Calculated properties

We ran r2SCAN meta-GGA on Zr₃Te (Amm2) and found that its unit-cell volume is 195.7 Å³, its number of atoms in the cell is 8 and its volume per atom is 24.46 Å³. We ran DFT (PBEsol) on ScZrP (Pnma) and found that its unit-cell volume (Z = 4) is 211.8 Å³. We ran DFT (PBEsol) on Zn₃HgS₄ (Amm2) and found that its unit-cell volume is 347.6 Å³, its number of formula units Z is 2 and its volume per atom is 21.73 Å³. When Zn3BeS4 (R3m) is calculated with HSE06 hybrid DFT, the unit-cell volume (hexagonal axes) is 445.2 Å³ and the number of formula units Z is 3.